* Ca2Pd3Ge2 [Pmma]: r2SCAN unit cell volume (Z = 2) 286.2 Å³, volume per atom 20.44 Å³
* AgAlS2 [Pna21]: r2SCAN unit cell volume (Z = 4) 341.0 Å³
* AuInS2 [Pmn21]: PET-OMAD-S (machine-learned potential) unit cell volume (8 atoms) 194.4 Å³
* PbSn$_{2}$Ta$_{9}$ [C2/m]: PET-OMAD-S (machine-learned potential) unit cell volume (Z = 2) 440.4 Å³, volume per atom 18.35 Å³